r2SCAN shifted to the HSE06 gap gives LiZnAcF$_{6}$ (#149) a refractive index at 589 nm (across c) of 1.49 and a refractive index at 589 nm (along c) of 1.50.

r2SCAN shifted to the HSE06 gap predicts that Li$_{7}$CmO$_{6}$ (#1) has a refractive index at 589 nm (nearly perpendicular to the ac plane) of 1.72, a refractive index at 589 nm (at 41° from c) of 1.90 and a refractive index at 589 nm (at 41° from a) of 2.01.

r2SCAN shifted to the HSE06 gap with spin–orbit coupling gives Na$_{6}$PoO$_{5}$ (#107) a refractive index at 589 nm (across c) of 2.07 and a refractive index at 589 nm (along c) of 2.12.

r2SCAN+rVV10 shifted to the HSE06 gap gives Sr2HoPaBi4 (P2/m) a refractive index at 589 nm (nearly perpendicular to the bc plane) of 3.22, a refractive index at 589 nm (along b) of 3.88 and a refractive index at 589 nm (at 4° from c) of 3.46.

r2SCAN+U+rVV10 shifted to the HSE06 gap predicts that VBr$_{3}$ (#2) has a refractive index at 589 nm (at 69° from a) of 2.06, a refractive index at 589 nm (at 26° from b) of 2.36 and a refractive index at 589 nm (at 20° from c) of 2.37.

r2SCAN+rVV10 shifted to the HSE06 gap predicts that C18H14FNO2 (P-1) has a refractive index at 589 nm (at 38° from a) of 1.59, a refractive index at 589 nm (at 15° from c) of 1.89 and a refractive index at 589 nm (at 44° from b) of 2.19.

r2SCAN+U shifted to the HSE06 gap predicts that CoPO4 (Cmcm) has a refractive index at 589 nm (along a) of 2.03, a refractive index at 589 nm (along b) of 2.64 and a refractive index at 589 nm (along c) of 2.10.

r2SCAN shifted to the HSE06 gap gives Sr$_{3}$Tc$_{2}$O$_{7}$ (#139) a refractive index at 589 nm (across c) of 2.56 and a refractive index at 589 nm (along c) of 2.37.

r2SCAN+rVV10 shifted to the HSE06 gap gives C$_{11}$H$_{12}$ClN$_{3}$S$_{2}$ (#2) a refractive index at 589 nm (at 40° from b) of 1.60, a refractive index at 589 nm (at 39° from a) of 2.03 and a refractive index at 589 nm (at 48° from c) of 2.32.

r2SCAN shifted to the HSE06 gap predicts that Ag$_{2}$AuAsS$_{4}$ (#82) has a refractive index at 589 nm (across c) of 3.12 and a refractive index at 589 nm (along c) of 3.79.

r2SCAN+U shifted to the HSE06 gap predicts that Ti$_{2}$VO$_{5}$(OH) (#14) has a refractive index at 589 nm (at 31° from a) of 2.35, a refractive index at 589 nm (along b) of 2.37 and a refractive index at 589 nm (at 28° from c) of 2.51.

r2SCAN shifted to the HSE06 gap with spin–orbit coupling gives BaPb$_{2}$S$_{3}$ (#71) a refractive index at 589 nm (along a) of 3.68, a refractive index at 589 nm (along b) of 4.03 and a refractive index at 589 nm (along c) of 3.58.